[r2SCAN] PuIr2Si2 (P4/nmm): hull distance = 34 meV/atom, cohesive energy = 6.38 eV atom⁻¹, DOS at the Fermi level = 0.78 per eV per atom, bare Sommerfeld coefficient = 9.25 mJ/(mol K²), crystal density = 13.52 g cm⁻³, DFT+SOC formation energy = -1.014 eV atom⁻¹
[r2SCAN] PdRh2Co (R3m): hull distance = 42 meV/atom, cohesive energy = 4.90 eV atom⁻¹, DOS at the Fermi level = 0.96 per eV per atom, bare Sommerfeld coefficient = 9.08 mJ/(mol K²), crystal density = 11.41 g cm⁻³
[PBEsol+DMFT] NiSnBi2 (P3m1): electronic specific-heat coefficient γ = 6.492 mJ/(mol K²)
[r2SCAN+rVV10] C3H6LiO7P (P-1): molar heat capacity at constant volume at 50 K = 40 J/(mol K), molar heat capacity at constant volume at 100 K = 86 J/(mol K), molar heat capacity at constant volume at 200 K = 157 J/(mol K), molar heat capacity at constant volume at 298 K = 212 J/(mol K), molar heat capacity at constant volume at 600 K = 313 J/(mol K), molar heat capacity at constant volume at 1000 K = 371 J/(mol K)